DFT results

Task: estimate the PBE0 result for a complex of a La dopant on a Zr site and a F dopant on an O site in m-ZrO2 (remark: at or just beyond a band edge in HSE06).
Answer: transition level above valence band (0/-2) 5.66 eV and transition level below conduction band (0/-2) 0.31 eV

Task: estimate the r2SCAN result for tetragonal Ag2GaAlTe4 (I-4) (temperature: 300).
Answer: lattice thermal conductivity in its best direction at 300 K by the Boltzmann equation in r2SCAN 1.68 W/(m K), mean lattice thermal conductivity with one isotope of each element at 300 K by the Boltzmann equation in r2SCAN 1.67 W/(m K), share of the heat-carrying phonons' scattering that is by four-phonon collisions at 300 K by the Boltzmann equation in r2SCAN 23.0 %, free path beyond which half of the heat is carried at 300 K by the Boltzmann equation in r2SCAN 71.1 nm, lattice thermal conductivity along a at 300 K by the Boltzmann equation in r2SCAN 1.68 W/(m K) and lattice thermal conductivity along b at 300 K by the Boltzmann equation in r2SCAN 1.68 W/(m K)

Q: What does PET-OMAD-S (machine-learned potential) give for tetragonal Ag4Ge (P4/nbm)?
A: The lowest optical phonon at the zone centre (negative if imaginary) is -59.28 cm⁻¹.

Task: estimate the r2SCAN result for monoclinic Rb2Tl2PdO6 (C2/m) (at 600 K).
Answer: median free path (heat carriers) 10 nm, median speed (heat carriers) 2.2 km/s and median lifetime (heat carriers) 4.4 ps

When Dy4GaSbS9 (Aea2) is measured, the band gap is 2.58 eV (orthorhombic).
Q: What does MS2 give for orthorhombic Dy4GaSbS9 (Aea2) (remark: 4f levels left out)?
A: The calculated band gap is 2.50 eV.

Task: estimate the HSE12 result for tetragonal Sc3CuIn2 (P4/mmm).
Answer: volume 20.7 Å³/atom

Task: estimate the r²SCAN+rVV10 result for monoclinic GaSnBr5 (Cc).
Answer: mean Bader basin volume (Ga) 12.7 Å³, mean Bader basin volume (Sn) 27.9 Å³ and mean Bader basin volume (Br) 38.9 Å³

Q: What does r²SCAN+SOC give for tetragonal CdMgPt2Al (I-4m2)?
A: The formation energy is -0.60 eV/atom.

Task: estimate the r2SCAN result for orthorhombic Fe7Al3H2 (Cmmm).
Answer: magnetisation 1.56 T and spin polarisation at Fermi level -32 %

Task: estimate the r²SCAN+rVV10 result for C13H20Br2N4Ni (P-1).
Answer: mean Bader charge (N) -0.85 e, mean Bader charge (H) 0.06 e, mean Bader charge (Ni) 1.07 e, mean Bader charge (C) 0.19 e and mean Bader charge (Br) -0.62 e

Task: estimate the r²SCAN+U result for orthorhombic AlVO3 (Pnma).
Answer: field gradient Vzz (Al) -1.15 ×10²¹ V/m², field gradient's asymmetry (Al) 0.07, quadrupole coupling size (Al) 4.08 MHz, highest NQR line (Al) 1.22 MHz, field gradient Vzz (V) 4.73 ×10²¹ V/m² and field gradient's asymmetry (V) 0.87

Task: estimate the r2SCAN result for orthorhombic Rh3AsP (I212121) (+0.8% biaxial strain in the (100) plane) (remark: without LO-TO splitting).
Answer: highest zone-center phonon frequency 398 cm-1